Calculated properties

Ca₃Ag₄Bi₄ (space group Immm, No. 71)
functional: r²SCAN+rVV10
mean Bader basin volume (Ca): 15.8 Å³
mean Bader basin volume (Ag): 23.2 Å³
mean Bader basin volume (Bi): 36.8 Å³

BaIrGa₃ (space group Imma, No. 74)
functional: r²SCAN
mean Bader basin volume (Ba): 27.1 Å³
mean Bader basin volume (Ir): 26.2 Å³
mean Bader basin volume (Ga): 19.2 Å³

Sr₂HfTcO₆ (space group Fm3̄m, No. 225)
functional: r²SCAN
mean Bader basin volume (Sr): 16.6 Å³
mean Bader basin volume (Hf): 9.5 Å³
mean Bader basin volume (Tc): 10.1 Å³
mean Bader basin volume (O): 13.2 Å³

Ni₂FeO₄ (space group Fd3̄m, No. 227)
functional: r²SCAN+U
mean Bader basin volume (Ni): 7.8 Å³
mean Bader basin volume (Fe): 9.7 Å³
mean Bader basin volume (O): 11.3 Å³

AgTa₂S₄ (space group P3̄m1, No. 164)
functional: r²SCAN+rVV10
mean Bader basin volume (Ag): 17.5 Å³
mean Bader basin volume (Ta): 13.0 Å³
mean Bader basin volume (S): 20.9 Å³

Cs₄Os₂OCl₁₀ (space group Pbca, No. 61)
functional: r²SCAN+rVV10
mean Bader basin volume (Cs): 36.0 Å³
mean Bader basin volume (Os): 13.6 Å³
mean Bader basin volume (O): 12.0 Å³
mean Bader basin volume (Cl): 29.3 Å³

La2Pt3Si5 (space group Ibam)
functional: r²SCAN
mean Bader basin volume (La): 20.0 Å³
mean Bader basin volume (Pt): 23.1 Å³
mean Bader basin volume (Si): 14.3 Å³

C₁₃H₁₁CdCl₂NO₅ (space group P2₁, No. 4)
functional: r²SCAN+rVV10
mean Bader basin volume (N): 13.5 Å³
mean Bader basin volume (H): 4.4 Å³
mean Bader basin volume (Cd): 15.0 Å³
mean Bader basin volume (C): 9.5 Å³
mean Bader basin volume (O): 17.3 Å³
mean Bader basin volume (Cl): 30.9 Å³

Li₃FeV(PO₄)₂(OH)₂ (space group P1, No. 1)
functional: r²SCAN+U
mean Bader basin volume (Li): 3.1 Å³
mean Bader basin volume (Fe): 9.4 Å³
mean Bader basin volume (V): 8.2 Å³
mean Bader basin volume (H): 2.0 Å³
mean Bader basin volume (P): 2.8 Å³
mean Bader basin volume (O): 14.7 Å³

Cs3MoF6 (space group Fm-3m)
functional: r²SCAN+U
mean Bader basin volume (Cs): 36.9 Å³
mean Bader basin volume (Mo): 12.6 Å³
mean Bader basin volume (F): 17.3 Å³

Na₂TiS₃ (space group C2/m, No. 12)
functional: r²SCAN
mean Bader basin volume (Na): 8.9 Å³
mean Bader basin volume (Ti): 9.1 Å³
mean Bader basin volume (S): 30.0 Å³

Ti7Co6 (space group R-3m)
functional: r²SCAN
mean Bader basin volume (Ti): 11.3 Å³
mean Bader basin volume (Co): 15.4 Å³